Simulation summary

At the r2SCAN+U level, ZnMo2O4 (P-1, no. 2) shows an elastic tensor component C24 of 36.7 GPa, an elastic tensor component C25 of 3.7 GPa, an elastic tensor component C26 of 0.2 GPa, an elastic tensor component C34 of 19.4 GPa, an elastic tensor component C35 of 3.8 GPa and an elastic tensor component C36 of 1.2 GPa. At the r²SCAN level, La2PdAu (P21/m, no. 11) shows an elastic tensor component C11 of 82.6 GPa, an elastic tensor component C12 of 70.9 GPa, an elastic tensor component C13 of 60.4 GPa, an elastic tensor component C22 of 85.7 GPa, an elastic tensor component C23 of 57.5 GPa and an elastic tensor component C33 of 82.9 GPa. According to r²SCAN, SrCu(SeO3)2 (C2/c, no. 15) has an elastic tensor component C44 of 44.0 GPa, an elastic tensor component C55 of 21.1 GPa, an elastic tensor component C66 of 15.6 GPa, an elastic tensor component C15 of -8.6 GPa, an elastic tensor component C25 of -10.5 GPa and an elastic tensor component C35 of -14.1 GPa. At the r²SCAN level, CaV2TeO8 (C2/m) shows an elastic tensor component C46 of 4.8 GPa. At the r2SCAN+rVV10 level, Y4SnTeSe2 (P2/m, no. 10) shows an elastic tensor component C46 of 23.1 GPa. According to r2SCAN+rVV10, Cs2Ca2BiSb (P4mm) has an elastic tensor component C11 of 38.1 GPa, an elastic tensor component C12 of 6.5 GPa, an elastic tensor component C13 of 12.9 GPa, an elastic tensor component C33 of 29.7 GPa, an elastic tensor component C44 of 4.5 GPa and an elastic tensor component C66 of 16.7 GPa. At the r²SCAN level, AgInGeO4 (I-4) shows an elastic tensor component C16 of 3.7 GPa. At the r²SCAN level, NbPd6Pt2 (C2/m) shows an elastic tensor component C44 of 103 GPa, an elastic tensor component C55 of 98.0 GPa, an elastic tensor component C66 of 108 GPa, an elastic tensor component C15 of -2.9 GPa, an elastic tensor component C25 of 0.0 GPa and an elastic tensor component C35 of -0.9 GPa. According to r2SCAN+rVV10 and r2SCAN, AgInTe2 (Pna21) has an elastic tensor component C11 of 62.1 GPa, an elastic tensor component C12 of 37.6 GPa, an elastic tensor component C13 of 30.8 GPa, an elastic tensor component C22 of 61.2 GPa, an elastic tensor component C23 of 31.1 GPa and an elastic tensor component C33 of 75.7 GPa. At the r2SCAN+rVV10 level, C2H3BF4LiN (P21/c) shows an elastic tensor component C46 of -3.8 GPa. According to r²SCAN, HfFeAl (Imma) has an elastic tensor component C44 of 102 GPa, an elastic tensor component C55 of 92.8 GPa and an elastic tensor component C66 of 88.1 GPa. At the r²SCAN level, CuAuO2 (R-3m) shows an elastic tensor component C11 of 212 GPa, an elastic tensor component C12 of 114 GPa, an elastic tensor component C13 of 128 GPa, an elastic tensor component C33 of 488 GPa, an elastic tensor component C44 of 32.3 GPa and an elastic tensor component C14 of 1.6 GPa.